Calculated properties

Crystal; Symmetry; Functional; Volume per atom [Å^3/atom]
CuTiP₂; P4/nmm; MACE-MPA-0 (machine-learned potential); 13.1